DFT results

BaZnCO3F2 [P6_3/m], antisite fluorine on the oxygen sublattice by HSE06 (remark: further charges may be stable) → transition level above valence band (+1/-1) 4.24 eV, transition level below conduction band (+1/-1) 2.91 eV